compound; space group; functional; remark; relative energy E_rel (reference: P3221 structure) [meV per atom]
rock-salt HgS; Fm-3m; r²SCAN+D3(BJ); doubtful; 149.5